First-principles data

When SrSbAs (Cmm2, No. 35) is calculated with r²SCAN+rVV10, the magnitude of the As quadrupole coupling constant is 188 MHz and the highest As NQR frequency is 99.5 MHz. We ran DFT-r2SCAN on BaScMgPt₂ (I-4m2, No. 119) and found that its magnitude of the Sc quadrupole coupling constant is 13.0 MHz, its highest Sc NQR frequency is 2.79 MHz, its Vzz(Mg) is 0.81 ×10²¹ V/m², its asymmetry parameter of the electric field gradient at Mg is 0.00, its magnitude of the Mg quadrupole coupling constant is 3.88 MHz and its highest Mg NQR frequency is 1.16 MHz.